Compound, Symmetry, Case, Theory, Reduction potential vs. Li [V], Theoretical Li capacity of the first reduction plateau [mAh/g]
MnGa₄O₈, No. 12, metal: Li, r2SCAN, 3.21, 46